| Crystal | Space group | Theory | Result |
|---|---|---|---|
| W6Fe6C | Fd-3m | r2SCAN | W 5d orbital occupancy per atom 5.0; occupied W 5d band center relative to the Fermi level -3.00 eV; Fe 3d orbital occupancy per atom 6.7; occupied Fe 3d band center relative to the Fermi level -2.86 eV; C 2p orbital occupancy per atom 3.3; occupied C 2p band center relative to the Fermi level -5.56 eV |
| GaCu₂Ca₅ | I4/mcm | r2SCAN | Cu 3d orbital occupancy per atom 9.9; occupied Cu 3d band center relative to the Fermi level -3.02 eV; Ga 4s orbital occupancy per atom 1.7; occupied Ga 4s band center relative to the Fermi level -5.77 eV; Ga 4p orbital occupancy per atom 3.7; occupied Ga 4p band center relative to the Fermi level -1.13 eV |
| Bi₂ZnBa₇O₂ | I4/mmm | r2SCAN+rVV10 | Bi 6p orbital occupancy per atom 4.8; occupied Bi 6p band center relative to the Fermi level -2.13 eV; O 2p orbital occupancy per atom 5.3; occupied O 2p band center relative to the Fermi level -4.08 eV |
| GaZn₄Cu₄ | I4/mmm | r2SCAN | Cu 3d orbital occupancy per atom 9.8; occupied Cu 3d band center relative to the Fermi level -3.41 eV; Zn 3d orbital occupancy per atom 10; occupied Zn 3d band center relative to the Fermi level -8.02 eV; Ga 4s orbital occupancy per atom 1.5; occupied Ga 4s band center relative to the Fermi level -7.17 eV |
| Ni₇TaAs₂ | I4/mmm | r2SCAN | As 4p orbital occupancy per atom 3.9; occupied As 4p band center relative to the Fermi level -5.30 eV |
| La2Ag2Sn3 | Cmcm | r2SCAN | La 5d orbital occupancy per atom 2.2; occupied La 5d band center relative to the Fermi level -2.26 eV; La 4f orbital occupancy per atom 0.1; occupied La 4f band center relative to the Fermi level -1.70 eV; Ag 4d orbital occupancy per atom 9.8; occupied Ag 4d band center relative to the Fermi level -5.30 eV |
| Ga₄Ag₄Y₃ | Immm | r2SCAN | Ga 4p orbital occupancy per atom 2.5; occupied Ga 4p band center relative to the Fermi level -2.43 eV |
| Fr3PaF8 | I4/mmm | r2SCAN | Pa 6d orbital occupancy per atom 1.3; DOS-weighted average of E − E_VBM over occupied Pa 6d states -2.39 eV; Pa 5f orbital occupancy per atom 1.3; DOS-weighted average of E − E_VBM over occupied Pa 5f states -1.24 eV; F 2p orbital occupancy per atom 5.5; DOS-weighted average of E − E_VBM over occupied F 2p states -1.11 eV |
| Ag3AmF7 | Cm | r2SCAN | F 2p orbital occupancy per atom 5.6; DOS-weighted average of E − E_VBM over occupied F 2p states -4.11 eV |
| C₁₈H₂₈N₂Si₂ | P1̄ | r2SCAN+rVV10 | N 2p orbital occupancy per atom 3.5; DOS-weighted average of E − E_VBM over occupied N 2p states -3.24 eV; H 1s orbital occupancy per atom 0.6; DOS-weighted average of E − E_VBM over occupied H 1s states -4.93 eV; Si 3p orbital occupancy per atom 1.5; DOS-weighted average of E − E_VBM over occupied Si 3p states -3.02 eV |
| Ni₇Ti₃P₄ | C2/m | r2SCAN | Ti 3d orbital occupancy per atom 3.0; occupied Ti 3d band center relative to the Fermi level -2.56 eV; Ni 3d orbital occupancy per atom 8.8; occupied Ni 3d band center relative to the Fermi level -2.62 eV; P 3p orbital occupancy per atom 3.9; occupied P 3p band center relative to the Fermi level -5.54 eV |
| BaCr10S16 | P-1 | r2SCAN | Ba 5p orbital occupancy per atom 6.0; DOS-weighted average of E − E_VBM over occupied Ba 5p states -12.99 eV; Cr 3d orbital occupancy per atom 4.7; DOS-weighted average of E − E_VBM over occupied Cr 3d states -2.16 eV; S 3p orbital occupancy per atom 4.7; DOS-weighted average of E − E_VBM over occupied S 3p states -2.94 eV |
| Pt₂O₃ | Cmmm | r2SCAN | Pt 5d orbital occupancy per atom 8.0; occupied Pt 5d band center relative to the Fermi level -3.57 eV; O 2p orbital occupancy per atom 4.8; occupied O 2p band center relative to the Fermi level -5.73 eV |
| ordered SnTe₀.₇₅Se₀.₂₅ | P2/c | r2SCAN+rVV10 | Sn 5s orbital occupancy per atom 1.9; occupied Sn 5s band center relative to the Fermi level -6.66 eV; Sn 5p orbital occupancy per atom 1.9; Te 5s orbital occupancy per atom 1.8; occupied Te 5s band center relative to the Fermi level -11.87 eV; Te 5p orbital occupancy per atom 4.3 |
| Yb₂SrSbBr₃ | P4/mmm | r2SCAN+rVV10 | Yb 5d orbital occupancy per atom 1.2; DOS-weighted average of E − E_VBM over occupied Yb 5d states -4.51 eV; Yb 4f orbital occupancy per atom 13.9; DOS-weighted average of E − E_VBM over occupied Yb 4f states -0.18 eV; Sb 5s orbital occupancy per atom 1.4; DOS-weighted average of E − E_VBM over occupied Sb 5s states -9.63 eV |
| Y3Sc2Ag3 | Immm | r2SCAN | Y 4d orbital occupancy per atom 2.2; occupied Y 4d band center relative to the Fermi level -1.72 eV; Sc 3d orbital occupancy per atom 1.8; occupied Sc 3d band center relative to the Fermi level -0.85 eV; Ag 4d orbital occupancy per atom 9.7; occupied Ag 4d band center relative to the Fermi level -5.30 eV |